First-principles data

* MgHgTe2 in R3m, No. 160: DFT-HSE06 ε∞ 7.66, refractive index 2.77, birefringence 0.143, optical reflectivity at photon energies below Eg 0.220, αe 22.4 Å³ per formula unit